r²SCAN+U+rVV10 predicts that CrIn2Cl4 [#139] has a net magnetization of 0.57 μB/atom. DFT (r2SCAN) predicts that Sn5Ir3Ba2 [#72] has a mean Ba Bader volume of 25.0 Å3, a mean Ir Bader volume of 26.5 Å3 and a mean Sn Bader volume of 22.8 Å3.